First-principles data

monoclinic strontium nickel antimonide (Sr3Ni2Sb4) (space group C2/m, #12); r²SCAN+rVV10; ε′(633 nm): 1.7; imaginary dielectric function ε2(633 nm): 14